Calculated properties

In$_{6}$WO$_{12}$ [R$\bar{3}$]
functional: r²SCAN, harmonic
r²SCAN maximum phonon frequency ω$_{max}$: 822 1/cm
r2SCAN frequency of the softest cell-doubling mode (imaginary shown as negative): 52 1/cm
upper edge divided by lower edge of the lowest-frequency gap in the r2SCAN phonon spectrum (set to 1 without a gap): 1.16
volumetric lattice heat capacity C$_{V}$/V at 298 K from r2SCAN harmonic phonons: 2.637 MJ/(m³·K)

Tb$_{2}$Co$_{2}$GeC [Immm]
functional: r²SCAN, harmonic
r²SCAN maximum phonon frequency ω$_{max}$: 946 1/cm
r2SCAN frequency of the softest cell-doubling mode (imaginary shown as negative): 24 1/cm
upper edge divided by lower edge of the lowest-frequency gap in the r2SCAN phonon spectrum (set to 1 without a gap): 1.03
single-axis r.m.s. atomic displacement √⟨u²⟩ of Ge at T = 0 K (r2SCAN meta-GGA): 0.0431 Å
mean vibration frequency of germanium atoms with the r²SCAN meta-GGA: 162 1/cm
mean force constant of Ge (r2SCAN): 143 N/m

Ti$_{3}$B$_{4}$ [Immm]
functional: r²SCAN, harmonic
r²SCAN maximum phonon frequency ω$_{max}$: 840 1/cm
r2SCAN frequency of the softest cell-doubling mode (imaginary shown as negative): 149 1/cm
upper edge divided by lower edge of the lowest-frequency gap in the r2SCAN phonon spectrum (set to 1 without a gap): 1.27
volumetric lattice heat capacity C$_{V}$/V at 298 K from r2SCAN harmonic phonons: 2.78 MJ/(m³·K)